DFT results

Co3Al3Si (space group R-3m) | r²SCAN | magnetic moment: 1.40 μB per formula unit